Simulation summary

| Compound | Symmetry | Case | expt. | Theory | Remark | Result |
|---|---|---|---|---|---|---|
| Al4SbAs3 | P-43m | - | - | LDA | doubtful | mean electronic dielectric constant ε∞ 10.56; n_avg (long-wavelength limit, mean over directions) 3.250 |
| rhombohedral CoNiO6Y2 | R-3 | - | - | r²SCAN+U | - | net magnetization 0.3 Bohr magnetons per atom |
| rhombohedral ordered CdSe0.2Te0.8 | R3m | - | - | PBEsol | - | a-axis length 4.538 angstrom; unit cell dimension c 55.48 angstrom; theoretical density 5.797 g cm⁻³; mean NN distance 2.757 angstrom |
| orthorhombic CsCu5S3 | - | - | - | PBE | - | net magnetization 0.0 Bohr magnetons per atom |
| rhombohedral AcNaSe2 | R-3m | - | - | r²SCAN+rVV10 | - | theoretical density 5.65 g cm⁻³; energy relative to competing phases -12 meV per atom; cohesive energy per atom 4.59 eV/atom |
| cubic AsMgTl | F-43m | - | - | r²SCAN+rVV10 | - | mean atomic volume 25 Å^3/atom |
| CsK2Sb | Fm-3m | start: r²SCAN | band gap 1.0 eV | G0W0@r²SCAN | - | min. Eg^dir (G0W0, r2SCAN start) 2.23 eV; ΔEg (direct minus fundamental, G0W0 from r²SCAN) 0.00 eV |
| hexagonal NbPt | P6_3/mmc | - | - | MACE-MPA-0 (machine-learned potential) | - | lowest optical phonon frequency at Γ (imaginary shown as negative) 52.13 cm^-1 |